Crystal	Space group	Method	Remark	Result
Al4Ga3SbAs4P2	Imm2, no. 44	DFT (r2SCAN)	-	density 4.15 g/cm³; energy above competing phases 25 meV/atom; cohesive energy 3.65 eV/atom
SiMgON glass (26.4 at.% Si, 13.6 at.% Mg, 47.4 at.% O and 12.6 at.% N)	-	r²SCAN+rVV10	a learned potential made the glass	density 2.781 g/cm³; Young's modulus 112.551 GPa; mean coordination of the cations 4.245; mean bond length 1.807 Å; formation energy -2.542 eV/atom
non-crystalline Fe-Y-Si (21 at.% Y and 18 at.% Si, balance Fe)	-	DFT (r2SCAN)	a learned potential made the glass	density 5.98 g/cm³
HfAs2	Pnma	r²SCAN+rVV10	-	density 9.77 g/cm³; cohesive energy 5.15 eV/atom; states at Fermi level 0.093 per eV per atom
CuSbTe2	P63mc	DFT (r2SCAN)	-	density 6.42 g/cm³; energy above competing phases 34 meV/atom; cohesive energy 2.82 eV/atom
SnRh2SrSb	P4/nmm, no. 129	DFT (r2SCAN)	-	density 8.06 g/cm³
non-crystalline Zr-W-B-P (19 at.% W, 7 at.% B and 5 at.% P, balance Zr)	-	DFT (r2SCAN)	a learned potential made the glass	density 8.22 g/cm³
TiCaN2	P4/nmm, no. 129	DFT (r2SCAN)	elastically unstable	density 3.58 g/cm³